Calculated properties

According to MS1, LiGeBiSe$_3$ in Cm, monoclinic (remark: doubtful: it includes the strain energy of another functional's geometry) has a relative energy taking the P3m1 atomic ordering with 33% unlike-species pairs as zero of 5.603 meV atom⁻¹.